Formula; Symmetry; Theory; Result
B-Nb2O5; C2/c; r2SCAN+rVV10; unit cell volume (Z = 4) 333.2 Å³
AgScS2; P3m1; HISS+SOC; "unit cell volume 83.86 Å³; number of atoms in the cell 4; volume per atom 20.97 Å³"
AgPd2Ca; I4/mmm; r2SCAN; "unit cell volume (Z = 4) 286.6 Å³; volume per atom 17.91 Å³"
GaAuS2; P42/m; r2SCAN; "unit cell volume 228.4 Å³; number of formula units Z 2"
BiSrO3; P21/c; r2SCAN; unit cell volume (20 atoms) 310.0 Å³
Au5MgPr3; P63/mcm; r2SCAN; "unit cell volume 429.5 Å³; number of atoms in the cell 18"
Cu6PtCo; P-6m2; LDA; unit cell volume (8 atoms) 91.75 Å³
SnNiCa; P213; r2SCAN; unit cell volume (Z = 4) 283.8 Å³
WNaSi2; I4/mmm; r2SCAN; "unit cell volume 295.2 Å³; number of atoms in the cell 16"
MgK3CsI6; R-3c; r2SCAN; "unit cell volume (hexagonal axes) 2926 Å³; number of atoms in the cell 66; volume per atom 44.33 Å³"
KAlS2; C2; PET-MAD-S 1.6 (machine-learned potential); "unit cell volume 485.3 Å³; number of atoms in the cell 16"
La2MnAlO6; C2/m; r2SCAN+U; "unit cell volume 232.0 Å³; number of atoms in the cell 20; volume per atom 11.60 Å³"
SnSiC2; R3m; rev-vdW-DF2; "unit cell volume (hexagonal axes, 24 atoms) 326.8 Å³; volume per atom 13.62 Å³"
Al2Fe13Mn2Sm2; C2/m; PBE; "unit cell volume 511.5 Å³; number of formula units Z 2"
AlCuMg6; Amm2; r2SCAN+rVV10; unit cell volume (16 atoms) 311.0 Å³
CsNdS2; P63/mmc; r2SCAN; unit cell volume (Z = 2) 249.6 Å³
VHf3S2Se6; P3m1; r2SCAN+D3(BJ); unit cell volume (12 atoms) 278.9 Å³
PtSc2; I4/mcm; PBE; "unit cell volume (12 atoms) 250.3 Å³; volume per atom 20.86 Å³"
yttrium dicarbide (YC2); Fmmm; MACE-MPA-0 (machine-learned potential); "unit cell volume 167.6 Å³; number of formula units Z 4"
SnMnCo2; Fm-3m; r2SCAN; "unit cell volume 210.7 Å³; number of formula units Z 4"
WIn2O4; I4/mmm; r2SCAN; "unit cell volume 234.6 Å³; number of formula units Z 2"
TlFeO(CO3); P2/c; r2SCAN+U; unit cell volume (Z = 4) 382.2 Å³
Sn2Cu7Ag2Sb; P3m1; PBE; unit cell volume (12 atoms) 191.3 Å³
lithium tetrafluoroborate (LiBF4); I-4; r2SCAN; "unit cell volume 176.3 Å³; number of formula units Z 2"